Q: What does r2SCAN meta-GGA give for intermetallic Ca2LaIn9 (P4/mmm, tetragonal)?
A: The a is 4.720 Å, the c is 14.06 Å, the density is 6.638 g cm⁻³ and the mean nearest-neighbour distance is 3.293 Å.